First-principles data

Calculations on NbS4 [No. 15] with r²SCAN+rVV10 yield an average on-site harmonic force constant for niobium of 377 N/m and an average on-site harmonic force constant for sulfur of 178 N/m.

Calculations on MAX-phase V2GaC with DFT (r2SCAN) yield an average on-site harmonic force constant for vanadium of 276 N/m, an average on-site harmonic force constant for gallium of 112 N/m and an average on-site harmonic force constant for carbon of 306 N/m.

Calculations on Gd2OS2 [P21/c] with DFT (r2SCAN) yield an average on-site harmonic force constant for gadolinium of 162 N/m, an average on-site harmonic force constant for oxygen of 153 N/m and an average on-site harmonic force constant for sulfur of 104 N/m.

Calculations on CdCN2 [No. 166] with DFT (r2SCAN) yield an average on-site harmonic force constant for cadmium of 111 N/m, an average on-site harmonic force constant for carbon of 846 N/m and an average on-site harmonic force constant for nitrogen of 477 N/m.

With r²SCAN+U, we obtain for Mn2ScInO6 [No. 146] an average on-site harmonic force constant for manganese of 284 N/m, an average on-site harmonic force constant for scandium of 242 N/m, an average on-site harmonic force constant for indium of 243 N/m and an average on-site harmonic force constant for oxygen of 180 N/m.

Calculations on YSc(AsO4)2 [I-4m2] with DFT (r2SCAN) yield an average on-site harmonic force constant for yttrium of 271 N/m, an average on-site harmonic force constant for scandium of 168 N/m, an average on-site harmonic force constant for arsenic of 799 N/m and an average on-site harmonic force constant for oxygen of 272 N/m.

With DFT (r2SCAN), we obtain for ordered CuBSe1.5S0.5 [No. 5] an average on-site harmonic force constant for copper of 82 N/m, an average on-site harmonic force constant for boron of 189 N/m, an average on-site harmonic force constant for selenium of 204 N/m and an average on-site harmonic force constant for sulfur of 221 N/m.

With DFT (r2SCAN), we obtain for KCuZrF7 [Cmcm] an average on-site harmonic force constant for potassium of 35 N/m, an average on-site harmonic force constant for copper of 236 N/m, an average on-site harmonic force constant for zirconium of 450 N/m and an average on-site harmonic force constant for fluorine of 125 N/m.

Calculations on I-Cu2WSe4 with r²SCAN+rVV10 yield an average on-site harmonic force constant for copper of 99 N/m, an average on-site harmonic force constant for tungsten of 439 N/m and an average on-site harmonic force constant for selenium of 158 N/m.

Calculations on Li4SrCaSi2O8 [Pbcm] with DFT (r2SCAN) yield an average on-site harmonic force constant for lithium of 90 N/m, an average on-site harmonic force constant for strontium of 116 N/m, an average on-site harmonic force constant for calcium of 142 N/m, an average on-site harmonic force constant for silicon of 730 N/m and an average on-site harmonic force constant for oxygen of 268 N/m.

Calculations on CaMg5P4 [No. 164] with DFT (r2SCAN) yield an average on-site harmonic force constant for calcium of 74 N/m, an average on-site harmonic force constant for magnesium of 93 N/m and an average on-site harmonic force constant for phosphorus of 122 N/m.

With DFT (r2SCAN), we obtain for CuAuIn2S4 [Fmm2] an average on-site harmonic force constant for copper of 60 N/m, an average on-site harmonic force constant for gold of 102 N/m, an average on-site harmonic force constant for indium of 139 N/m and an average on-site harmonic force constant for sulfur of 139 N/m.

Calculations on pyrite-type CdSe2 with r²SCAN+rVV10 yield an average on-site harmonic force constant for cadmium of 62 N/m and an average on-site harmonic force constant for selenium of 116 N/m.

With DFT (r2SCAN), we obtain for Y2ScN3 [No. 164] an average on-site harmonic force constant for yttrium of 231 N/m, an average on-site harmonic force constant for scandium of 176 N/m and an average on-site harmonic force constant for nitrogen of 156 N/m.

With DFT (r2SCAN), we obtain for InAlWO6 [No. 163] an average on-site harmonic force constant for indium of 215 N/m, an average on-site harmonic force constant for aluminum of 305 N/m, an average on-site harmonic force constant for tungsten of 639 N/m and an average on-site harmonic force constant for oxygen of 256 N/m.

With DFT (r2SCAN), we obtain for InO [I4/mmm] an average on-site harmonic force constant for indium of 202 N/m and an average on-site harmonic force constant for oxygen of 171 N/m.